Simulation summary

Ru₃LuB₂ (P6/mmm) | r²SCAN | DOS at E_F 0.59 per eV per atom